Calculated properties

Q: What does PBEsol give for Ga2AlLa3Ca3Si3 (C2, #5)?
A: The ΔHf is -0.60 eV per atom.